Simulation summary

Compound & System & Method & Remark & Result \\
\hline
a-Si$_2$N$_2$O & vacant oxygen site ($\mathrm{Va_{O}}$) & HSE06 hybrid DFT & this method failed its lab check in oxides; a learned potential made the glass & σ[ε(+2/+1)] over sites, level referenced to the VBM 0.90 eV; σ[ε(+1/0)] over sites, level referenced to the VBM 0.62 eV; σ[ε(+2/0)] over sites, level referenced to the VBM 0.65 eV \\
amorphous HfO2 & O vacancy & HSE06 hybrid DFT & this method failed its lab check; a learned potential made the glass & σ[ε(+2/-1)] over sites, level referenced to the VBM 0.22 eV \\